[MACE-MPA-0 (machine-learned potential)] Ca₂O₆SbTa (I4/m): conventional cell volume (Z = 2) = 279.8 Å³
[PBE] AlGa₅P₃Sb₃ (P3m1): volume of the unit cell (12 atoms) = 302.9 Å³
[optB88-vdW] CuIn₃Mg₃Ni₂ (P6̄2m): unit cell volume = 157.0 Å³, number of atoms in the cell = 9
[rigid-ion Morse (force field)] SrTiO3 (Amm2) (remark: doubtful): unit cell volume = 120.7 Å³, number of atoms in the cell = 10
[EAM (force field)] FeNiPdPt (Pmmm): unit cell volume (4 atoms) = 51.48 Å³
[r2SCAN] Pt2Ni2CuRu3 (I4mm): unit cell volume (Z = 2) = 208.6 Å³
[EAM (force field)] CoFe₂Pd₃ (P4/mmm): unit-cell volume (Z = 1) = 79.76 Å³
[r2SCAN] Li₂NbO₆Ta (R3): cell volume V (hexagonal axes) = 316.2 Å³, number of atoms in the cell = 30
[PBEsol] Au₂BrCl (Amm2): conventional cell volume = 166.6 Å³, number of atoms in the cell = 8
[r2SCAN] GaLa₂Zn₂ (Cmmm): cell volume V = 240.2 Å³, number of atoms in the cell = 10
[EAM (force field)] AlCuTi (Imma): cell volume V = 182.5 Å³, number of formula units Z = 4
[r2SCAN] ErInNi₄ (F4̄3m): unit-cell volume = 335.3 Å³, number of atoms in the cell = 24
[PBEsol] BaIn2Te4 (I422): cell volume V = 505.2 Å³, number of formula units Z = 2
[PBE] AuTlGa (Imma): volume of the conventional unit cell = 269.0 Å³, number of atoms in the cell = 12, volume per atom = 22.41 Å³
[r2SCAN] BaLaNO (R3m): unit-cell volume (hexagonal axes) = 239.4 Å³, number of formula units Z = 3, volume per atom = 19.95 Å³
[r2SCAN] LaAg4Al2 (I4/mmm): unit cell volume = 269.9 Å³, number of formula units Z = 2
[PBE] Cu2SnPd (P-6m2): volume of the conventional unit cell = 69.62 Å³, number of formula units Z = 1, volume per atom = 17.40 Å³
[OFR2] CHfTeZr (P6₃mc): unit-cell volume = 140.5 Å³, number of atoms in the cell = 8
[r2SCAN] MnPb₄Se₂Te₃ (I4mm) (remark: not the ground state): conventional cell volume = 621.6 Å³, number of atoms in the cell = 20
[HSE06+D3] CsCuS₄W (I4̄): cell volume V = 352.1 Å³, number of formula units Z = 2, volume per atom = 25.15 Å³
[r2SCAN] L21 Ru₂SnZr: unit-cell volume (Z = 4) = 266.4 Å³
[r2SCAN+U] NiO₅Sc₂ (P1̄): cell volume V = 360.0 Å³, number of formula units Z = 4
[r2SCAN] Al₂Te₆Zn₃ (C2): conventional cell volume = 662.4 Å³, number of atoms in the cell = 22
[r2SCAN] B₅Pr₂ (C2/c): unit cell volume = 781.2 Å³, number of atoms in the cell = 56